Q: What does r²SCAN give for intermetallic CrMn4Ru (C2, no. 5)?
A: The volume of the conventional unit cell is 167.4 Å³, the number of formula units Z is 2 and the volume per atom is 13.95 Å³.